Calculated properties

When CsZn4Bi3 [P4/mmm] is calculated with HSE06 hybrid DFT, the volume is 30.4 Å³ per atom.